Calculated properties

Li4IrPt3 (P-6m2) by r²SCAN → unit cell volume (8 atoms) 107.9 Å³
CaTiCl5 (C2/c) by PBEsol → unit cell volume 727.5 Å³, number of atoms in the cell 28